{"formula": "trigonal MgPbS₂", "sg": "P3m1, no. 156", "case": "P = 2 GPa", "xc": "optB86b-vdW", "average electron effective mass [m_e]": 0.49}
{"formula": "trigonal MoTlNaCl₆", "sg": "P3̄1c, no. 163", "xc": "r2SCAN+U+rVV10", "average electron effective mass [m_e]": 7.00}
{"formula": "triclinic C₆H₁₆O₄P₂", "sg": "P1̄, no. 2", "xc": "rVV10", "average electron effective mass [m_e]": 1.12}
{"formula": "monoclinic ZnCd₂MgO₄", "sg": "Pm, no. 6", "xc": "rMS-RPBEl", "average electron effective mass [m_e]": 0.17}
{"formula": "orthorhombic GdPoI", "sg": "Pmmn, no. 59", "xc": "r2SCAN+rVV10", "average electron effective mass [m_e]": 1.40}
{"formula": "hexagonal AuKCsH₃", "sg": "P6₃/mmc, no. 194", "xc": "r²SCAN", "average electron effective mass [m_e]": 0.70}
{"formula": "Ba6NpO8", "sg": "Fm-3m", "xc": "r²SCAN", "average electron effective mass [m_e]": 0.80}
{"formula": "Ba2IrH5", "sg": "I4mm", "xc": "MS1", "average electron effective mass [m_e]": 1.02}
{"formula": "monoclinic C₃H₂AgN₃O₃", "sg": "P2₁/c, no. 14", "xc": "r2SCAN+rVV10", "average electron effective mass [m_e]": 2.90}
{"formula": "rhombohedral Ru₂SrBaO₈", "sg": "R3̄, no. 148", "xc": "r²SCAN", "average electron effective mass [m_e]": 16.00}